Simulation summary

Compound	Space group	Functional	Elastic constant C11 [GPa]	Elastic constant C12 [GPa]	Elastic constant C13 [GPa]	Elastic constant C33 [GPa]	Elastic constant C44 [GPa]	Elastic constant C66 [GPa]
YCoBN	P4/nmm, #129	r2SCAN	335	151	133	363	121	158